Nb3Sb2Te5 [I-43m], at 300 K by r²SCAN -> lattice thermal conductivity (k_L) 10 W m⁻¹ K⁻¹, lattice thermal conductivity without isotope scattering 10 W m⁻¹ K⁻¹, lattice thermal conductivity including grain-boundary scattering (100 nm grains) 4.7 W m⁻¹ K⁻¹, lattice thermal diffusivity (D_lat) 6.1 mm²/s, volumetric heat capacity at constant volume 1.63 MJ/(m³ K), anharmonic phonon line width in % of frequency (heat-capacity-weighted average) 0.46
Ba3CoSb2O9 [P-3m1], absolute temperature 600 K by r²SCAN+U -> lattice thermal conductivity (k_L) 2.5 W m⁻¹ K⁻¹, lattice thermal conductivity without isotope scattering 2.5 W m⁻¹ K⁻¹, lattice thermal conductivity including grain-boundary scattering (100 nm grains) 2.1 W m⁻¹ K⁻¹, lattice thermal diffusivity (D_lat) 0.86 mm²/s, volumetric heat capacity at constant volume 2.86 MJ/(m³ K), anharmonic phonon line width in % of frequency (heat-capacity-weighted average) 5.4
ZnS [P3m1], at 300 K by r²SCAN -> lattice thermal conductivity (k_L) 25 W m⁻¹ K⁻¹, lattice thermal conductivity without isotope scattering 27 W m⁻¹ K⁻¹, lattice thermal conductivity including grain-boundary scattering (100 nm grains) 8.8 W m⁻¹ K⁻¹, lattice thermal diffusivity (D_lat) 13 mm²/s, volumetric heat capacity at constant volume 1.91 MJ/(m³ K), anharmonic phonon line width in % of frequency (heat-capacity-weighted average) 1.8; vs measured: ZnS (phase not stated): thermal conductivity = 27 W/(m K) (polycrystal, CVD, multispectral grade)
gamma-LiFeO2 [I41/amd], at 300 K by r²SCAN+U -> lattice thermal conductivity (k_L) 7.6 W m⁻¹ K⁻¹, lattice thermal conductivity without isotope scattering 7.6 W m⁻¹ K⁻¹, lattice thermal conductivity including grain-boundary scattering (100 nm grains) 4.3 W m⁻¹ K⁻¹, lattice thermal diffusivity (D_lat) 2.1 mm²/s, volumetric heat capacity at constant volume 3.56 MJ/(m³ K), anharmonic phonon line width in % of frequency (heat-capacity-weighted average) 5.7
Ba5Ti2N6 (barium titanium nitride) [P-1], absolute temperature 600 K by r²SCAN -> κ_ph ∥ a 0.77 W m⁻¹ K⁻¹, κ_lat (b axis) 0.93 W m⁻¹ K⁻¹, κ_L along c 0.97 W m⁻¹ K⁻¹
CaMg2F6 (calcium magnesium fluoride) [C2/m], absolute temperature 600 K by r²SCAN -> lattice thermal conductivity (k_L) 2.8 W m⁻¹ K⁻¹, lattice thermal conductivity without isotope scattering 2.8 W m⁻¹ K⁻¹, lattice thermal conductivity including grain-boundary scattering (100 nm grains) 2.5 W m⁻¹ K⁻¹, lattice thermal diffusivity (D_lat) 0.93 mm²/s, volumetric heat capacity at constant volume 3.02 MJ/(m³ K), anharmonic phonon line width in % of frequency (heat-capacity-weighted average) 8.0
BaUO2(PO4)F [P2_1/c], absolute temperature 300 K by r²SCAN -> lattice thermal conductivity (k_L) 0.89 W m⁻¹ K⁻¹, lattice thermal conductivity without isotope scattering 0.89 W m⁻¹ K⁻¹, lattice thermal conductivity including grain-boundary scattering (100 nm grains) 0.82 W m⁻¹ K⁻¹, lattice thermal diffusivity (D_lat) 0.44 mm²/s, volumetric heat capacity at constant volume 2.02 MJ/(m³ K), anharmonic phonon line width in % of frequency (heat-capacity-weighted average) 4.3
MgAlON [Pca2_1], absolute temperature 300 K by r²SCAN -> κ_ph ∥ a 72 W m⁻¹ K⁻¹, κ_lat (b axis) 58 W m⁻¹ K⁻¹, κ_L along c 77 W m⁻¹ K⁻¹